Computed values

## Co3NiSi8 (Cmmm, No. 65)
GFN1-xTB (tight binding) results
cell volume (Z = 2): 333.4 Å³

## Tl5BiSe4 (C2/m, No. 12)
r2SCAN+rVV10 results
cell volume V (Z = 2): 611.6 Å³

## Cs3RbS2 (P-4m2, No. 115)
PBEsol results
unit-cell volume: 249.6 Å³
number of formula units Z: 1
volume per atom: 41.60 Å³

## GeSiCSn (P3m1, No. 156)
PBE results
unit cell volume: 76.03 Å³
number of formula units Z: 1